Simulation summary

- Si7B5C7 in Cm, #8: DFT (r2SCAN) volume of the conventional unit cell (Z = 4) 763.8 Å³
- SnZr4InN4 in Cm, #8: DFT (PBEsol) volume of the conventional unit cell (Z = 2) 314.3 Å³
- InSe in C2/m: r²SCAN+rVV10 volume of the conventional unit cell (Z = 4) 238.0 Å³, volume per atom 29.75 Å³
- Zn2SeTe in P3m1, #156: DFT (PBEsol) volume of the conventional unit cell 100.4 Å³, number of atoms in the cell 4
- CoFe2MnB2 in Cm, #8: DFT (PBE) volume of the conventional unit cell (Z = 2) 106.1 Å³, volume per atom 8.843 Å³
- Cu5Cd in P6/mmm, #191: PET-OMAD-S (machine-learned potential) volume of the conventional unit cell (Z = 1) 81.18 Å³
- SrN6 in Fddd, #70: PBEsol+D3(BJ) volume of the conventional unit cell (56 atoms) 793.6 Å³
- MoWS4 in R-3m, #166: r²SCAN+rVV10 volume of the conventional unit cell (hexagonal axes) 655.9 Å³, number of formula units Z 6
- Cu3Fe2 in I4/mmm, #139: DFT (PBEsol) volume of the conventional unit cell 112.9 Å³, number of formula units Z 2
- U3Rb3Ge2O13 in P-62c, #190: r²SCAN+U volume of the conventional unit cell 709.8 Å³, number of atoms in the cell 42
- CuAgO in Cmcm, #63: SevenNet-0 (machine-learned potential) (remark: doubtful: it relaxed to a cell whose proportions differ from the given one's by over 8%) volume of the conventional unit cell (12 atoms) 176.7 Å³
- C11H13ON4Cl in P1, #1: r²SCAN+rVV10 volume of the conventional unit cell (30 atoms) 275.4 Å³